Computed values

| crystal | symmetry | functional | remark | total magnetic moment [μB per formula unit] |
|---|---|---|---|---|
| CoCu | R-3m | rev-vdW-DF2 | other calculations of this phase find no net moment | 1.53 |
| Cs3SeS4 | C2/m, No. 12 | r2SCAN+rVV10 | - | 0.00 |
| CoPdNi | P3m1 | r2SCAN | another spin order may be lower | 2.99 |
| MgZr2In4Sn | I4/mmm, No. 139 | r2SCAN | - | 0.00 |
| TiSnO4 | P-42_1m, No. 113 | r2SCAN | - | 0.00 |
| CrMnV2O7 | C2, No. 5 | r2SCAN | another spin order may be lower | 9.00 |
| molybdenum(VI) oxide | P2/c, No. 13 | r2SCAN | - | 0.00 |
| MnFePt2Ni4 | C222, No. 21 | r2SCAN+rVV10 | another spin order may be lower | 10.47 |
| UN | Fm-3m | LDA | - | 1.01 |
| NbCo2Ga | I4/mmm, No. 139 | r2SCAN | another spin order may be lower | 2.0 |
| Ti2PbC | P6_3/mmc, No. 194 | r2SCAN+rVV10 | - | 0.00 |
| CoTi | P-3m1, No. 164 | PBE | another spin order may be lower | 1.39 |